DFT results

PBEsol gives BaGaGeH (P3m1) a K<sub>0</sub> of 49 GPa.
PET-OMat-S (machine-learned potential) gives AgCuTi (P3m1, trigonal) a K<sub>0</sub> of 104 GPa.
PBEsol gives GaAlP<sub>2</sub> (P-4m2, tetragonal) a K<sub>0</sub> of 86 GPa.
r²SCAN gives Ti3Cu2P4 (P-3m1) a K<sub>0</sub> of 142 GPa.
PBEsol predicts that AlBN<sub>2</sub> (R3m, rhombohedral) ((0001) plane strained biaxially by -1.5%) has a K<sub>0</sub> of 281 GPa.
r²SCAN predicts that CaEuAs<sub>2</sub> (P-6m2, hexagonal) has a K<sub>0</sub> of 49 GPa.
PET-OMAD-S (machine-learned potential) gives Ni<sub>4</sub>GeSi<sub>3</sub> (R3, rhombohedral) a K<sub>0</sub> of 169 GPa.
r²SCAN predicts that LuNiGe<sub>2</sub> (Immm, orthorhombic) has a K<sub>0</sub> of 117 GPa.
r²SCAN gives HfTaNb<sub>2</sub>N<sub>4</sub> (P-6m2, hexagonal) a K<sub>0</sub> of 322 GPa.
PET-MAD-S 1.6 (machine-learned potential) gives SiTiN2 (R-3m) a K<sub>0</sub> of 258 GPa.
PBE predicts that full-Heusler Co<sub>2</sub>ZrGa has a K<sub>0</sub> of 166 GPa.
PET-OMat-S (machine-learned potential) gives IrCuAl<sub>3</sub> (P3m1, trigonal) a K<sub>0</sub> of 132 GPa.